Simulation summary

Task: estimate the r²SCAN with HSE06 band edges result for a Cr-for-Cu substitution in wittichenite BiCu3S3 (site 4a: 0.06 0.17 0.6).
Answer: ZPL energy for hole capture by the 0 charge state 0.99 eV, E_rel (h⁺ capture at q = 0) 0.23 eV, mean phonon energy of the q → q + 1 hole-capture transition with q = 0 21 meV, lower bound on the Huang–Rhys factor S for hole capture in charge state 0 11.1, classical NMP hole-capture barrier (initial charge state 0) 0.63 eV and emission peak energy for radiative hole capture in charge state 0 0.76 eV

Q: What does r²SCAN+rVV10 with HSE06 band edges give for Sb vacancy in Ca5Al2Sb6 [Pbam] (site 4h at 0.02 0.4 0.5)?
A: The E_ZPL (electron capture, initial charge +1) is 0.34 eV, the lattice relaxation energy for electron capture by the +1 charge state is 0.35 eV, the avg. phonon energy (e⁻ capture at q = +1) is 12 meV, the lower-bound Huang-Rhys factor for capture of an electron by the defect with charge +1 is 29.3 and the classical barrier for electron capture by multiphonon emission at a center of charge +1 is 0.00 eV.

Q: What does r²SCAN with HSE06 band edges give for Al on Zr's site in CaZrGeO5 [P-1] (site 1a at 0 0 0) (remark: further charges may be stable)?
A: The E_ZPL (electron capture, initial charge 0) is 3.84 eV, the lattice relaxation energy for electron capture by the 0 charge state is 1.53 eV, the avg. phonon energy (e⁻ capture at q = 0) is 55 meV, the lower-bound Huang-Rhys factor for capture of an electron by the defect with charge 0 is 28.0, the classical barrier for electron capture by multiphonon emission at a center of charge 0 is 0.87 eV and the emission maximum assuming radiative electron capture by a center of charge 0 is 2.31 eV.

Task: estimate the r²SCAN with HSE06 band edges result for a Ge antisite on the Cu site in stannite-type Cu2HgGeS4 (remark: further charges may be stable).
Answer: E_ZPL (electron capture, initial charge +2) 0.75 eV, lattice relaxation energy for electron capture by the +2 charge state 0.34 eV, avg. phonon energy (e⁻ capture at q = +2) 32 meV, lower-bound Huang-Rhys factor for capture of an electron by the defect with charge +2 10.5, classical barrier for electron capture by multiphonon emission at a center of charge +2 0.13 eV and emission maximum assuming radiative electron capture by a center of charge +2 0.41 eV

Q: What does r²SCAN with HSE06 band edges give for N on Se's site in LiAsSe2 [Cc] (site 4a at 0.26 0.29 0.28)?
A: The E_ZPL (electron capture, initial charge 0) is 0.82 eV, the lattice relaxation energy for electron capture by the 0 charge state is 0.65 eV, the avg. phonon energy (e⁻ capture at q = 0) is 22 meV, the lower-bound Huang-Rhys factor for capture of an electron by the defect with charge 0 is 30.0 and the classical barrier for electron capture by multiphonon emission at a center of charge 0 is 0.01 eV.

Q: What does HSE06 hybrid DFT give for interstitial Si in orthorhombic Cu2SiS3 [#36]?
A: The E_ZPL (electron capture, initial charge 0) is 1.32 eV, the lattice relaxation energy for electron capture by the 0 charge state is 0.42 eV, the avg. phonon energy (e⁻ capture at q = 0) is 34 meV, the lower-bound Huang-Rhys factor for capture of an electron by the defect with charge 0 is 12.6, the classical barrier for electron capture by multiphonon emission at a center of charge 0 is 0.47 eV and the emission maximum assuming radiative electron capture by a center of charge 0 is 0.89 eV.

Q: What does r²SCAN with HSE06 band edges give for Nb vacancy in KNbS2 [P63/mmc] (remark: further charges may be stable)?
A: The ZPL energy for hole capture by the -2 charge state is 0.91 eV, the E_rel (h⁺ capture at q = -2) is 0.08 eV, the emission peak energy for radiative hole capture in charge state -2 is 0.84 eV and the full width at half maximum of the emission band at room temperature for hole capture at charge -2 is 0.15 eV.

Q: What does r²SCAN with HSE06 band edges give for Ag on Hg's site in Hg2P2O7·2H2O [P-1] (site 2i at 0.19 0.23 0.02)?
A: The ZPL energy for hole capture by the -1 charge state is 1.93 eV.

Task: estimate the HSE06 hybrid DFT result for a B-for-C substitution in orthorhombic Si2(CN2)N2 [#41] (remark: further charges may be stable).
Answer: E_ZPL (electron capture, initial charge 0) 4.15 eV, lattice relaxation energy for electron capture by the 0 charge state 0.68 eV, avg. phonon energy (e⁻ capture at q = 0) 106 meV, lower-bound Huang-Rhys factor for capture of an electron by the defect with charge 0 6.4, classical barrier for electron capture by multiphonon emission at a center of charge 0 4.37 eV and emission maximum assuming radiative electron capture by a center of charge 0 3.46 eV

Q: What does r²SCAN with HSE06 band edges give for a Li-for-Cd substitution in rhombohedral CdGaPS [#160] (remark: further charges may be stable)?
A: The E_ZPL (electron capture, initial charge 0) is 1.74 eV, the lattice relaxation energy for electron capture by the 0 charge state is 0.60 eV, the avg. phonon energy (e⁻ capture at q = 0) is 27 meV, the lower-bound Huang-Rhys factor for capture of an electron by the defect with charge 0 is 21.8, the classical barrier for electron capture by multiphonon emission at a center of charge 0 is 0.55 eV and the emission maximum assuming radiative electron capture by a center of charge 0 is 1.15 eV.

Q: What does r²SCAN with HSE06 band edges give for the Ni vacancy in cubic nickel scandium oxide Ni2Sc2O7 [#227]?
A: The ZPL energy for hole capture by the 0 charge state is 1.01 eV, the E_rel (h⁺ capture at q = 0) is 0.28 eV, the mean phonon energy of the q → q + 1 hole-capture transition with q = 0 is 37 meV, the lower bound on the Huang–Rhys factor S for hole capture in charge state 0 is 7.5, the classical NMP hole-capture barrier (initial charge state 0) is 0.47 eV and the emission peak energy for radiative hole capture in charge state 0 is 0.73 eV.

Q: What does r²SCAN with HSE06 band edges give for a Eu-for-Ca substitution in orthorhombic Ca3AsN (Wyckoff position 4c at (0.01, 0.25, 0.04))?
A: The E_ZPL (electron capture, initial charge +1) is 0.88 eV, the lattice relaxation energy for electron capture by the +1 charge state is 0.43 eV, the avg. phonon energy (e⁻ capture at q = +1) is 45 meV, the lower-bound Huang-Rhys factor for capture of an electron by the defect with charge +1 is 9.6, the classical barrier for electron capture by multiphonon emission at a center of charge +1 is 0.12 eV and the emission maximum assuming radiative electron capture by a center of charge +1 is 0.45 eV.